Computed values

monoclinic TiMn2S4 (space group C2/m) was studied in DFT-r2SCAN (remark: may be too low, without LO-TO splitting), where its highest phonon frequency equals 369 cm-1. Within DFT-r2SCAN, tetragonal BaLaCuO5B (space group P4bm) is found to have a highest phonon frequency of 1319 cm-1, a highest longitudinal phonon frequency at gamma of 1312 cm-1, a mean phonon frequency of 373 cm-1, a Debye temperature of the mean phonon frequency of 715 K, a widest phonon gap of 281 cm-1 and a zero point energy of 69.3 meV/atom. monoclinic Sn5CaTe6 (space group C2/m) was studied in r²SCAN+rVV10, where its highest phonon frequency equals 178 cm-1, its highest longitudinal phonon frequency at gamma equals 176 cm-1, its mean phonon frequency equals 85 cm-1, its Debye temperature of the mean phonon frequency equals 162 K, its widest phonon gap equals 31 cm-1 and its zero point energy equals 15.7 meV/atom. Tl2BeF4 (space group Pnma) was studied in DFT-r2SCAN, where its highest phonon frequency equals 864 cm-1, its highest longitudinal phonon frequency at gamma equals 864 cm-1, its mean phonon frequency equals 252 cm-1, its Debye temperature of the mean phonon frequency equals 484 K, its widest phonon gap equals 217 cm-1 and its zero point energy equals 46.9 meV/atom.